Computed values

Crystal & Space group & Case & Method & E$_{vac}$ − E$_{F}$ [eV] & lab value \\
\hline
silver(II) fluoride (AgF$_{2}$) & I4/mcm & (101) facet, 6.1 Å thick film & r²SCAN+SOC & 7.10 & - \\
NbO2 & C2/m & (100) surface, ending in O over Nb & r2SCAN & 4.12 & - \\
(001) La3 Ni3 Zn1 surface & Cmcm & terminated by a half-occupied layer of LaNi over La & r2SCAN & 2.88 & - \\
Ni2 Sn1 Te2 & - & isolated sheet & LDA & 5.16 & - \\
(110) B6 Fe21 Mn2 surface & Fm-3m & terminated by Mn$_{2}$Fe$_{7}$B$_{2}$ over Fe & r2SCAN & 4.38 & - \\
(10-10) Fe3 Ge1 Zr2 surface & P6$_{3}$/mmc & terminated by a half-occupied layer of Ge over 2 Fe & r2SCAN & 4.48 & - \\
(001) C1 N2 Ti6 surface & P4$_{2}$/mnm & 13.7 Å thick film & r²SCAN+D3(BJ)-ATM & 3.04 & - \\
Nb3MoAl2C2 & P3m1 & (11-20) surface, 6.1 Å film & r²SCAN+SOC & 3.56 & - \\
Hf3PtCu2Zn3 & P-62m & (10-10) surface, 11.8 Å film & r²SCAN+SOC & 3.91 & - \\
(111) Heusler Ni$_{2}$MnAl surface & - & terminated by Ni over Al & r2SCAN & 4.25 & - \\
(100) Se4 Sn3 surface & Cmmm & - & r²SCAN+rVV10 & 4.44 & - \\
(01-12) Al2 Cu3 surface & R-3m & - & r2SCAN & 4.33 & - \\
(112) ordered MgCuSn$_{0.5}$Ge$_{0.5}$ surface & P-4m2 & - & r²SCAN+rVV10 & 4.27 & - \\
RhBi4 & P4/nbm & (110) surface, 6.6 Å film & HSE12s & 4.10 & - \\
Ta2Nb5Co6 & R-3m & (10-11) surface, 8.4 Å film & r2SCAN & 4.26 & - \\
(010) Hf1 Pd4 Pt3 surface & Immm & 4.0 Å thick film & HSE06 & 4.91 & - \\
(100) Ru3 W1 surface & I4/mmm & 3.8 Å thick film & TM & 4.67 & - \\
indium (In) & Fm-3m & (100) facet, terminated by In over In & r2SCAN & 3.99 & In (tetragonal, In type, I4/mmm): work function 4.08 eV \\
Y4In2O & I4/mmm & (101) surface, ending in YO over Y & r2SCAN & 2.47 & - \\
niobium monoxide (NbO) & Pm-3m & (110) facet, terminated by a half-occupied layer of Nb$_{2}$O$_{2}$ over NbO & r2SCAN & 2.49 & - \\
(010) Hf2 Mg1 N3 surface & Pnma & - & r2SCAN & 2.16 & - \\
(110) A15 Mo$_{3}$Pt surface & - & terminated by a half-occupied layer of Mo over Mo and Pt & r2SCAN & 4.21 & - \\
(001) Ag2 Mg1 surface & Cmcm & - & r2SCAN & 4.22 & - \\
(101) N5 Ti2 V3 surface & C2/m & - & r2SCAN & 3.03 & - \\
(010) Hf3 P1 surface & Cmcm & 10.2 Å thick film & SOGGA & 4.02 & - \\
(001) Au1 N1 Sc3 surface & Imma & - & r2SCAN & 2.79 & - \\
Zr & Fm-3m & (331) surface & r2SCAN & 3.50 & Zr (P63/mmc): work function 3.93 eV (mean of literature values) \\
(100) C3 Lu2 Y2 surface & I2$_{1}$3 & - & r2SCAN & 2.85 & - \\
(11-20) Mg1 Sr1 Zn2 surface & R-3m & 6.9 Å thick film & TASK & 3.38 & - \\
YAu3 & Pmmn & (100) surface & r2SCAN & 4.14 & - \\
cobalt distannide (CoSn$_{2}$) & I4/mcm & (100) facet, 9.4 Å thick film & r²SCAN+rVV10 & 4.44 & - \\
Sc4Mg3Ni & P4/mmm & (101) surface, ending in Mg over Ni & r2SCAN & 3.72 & - \\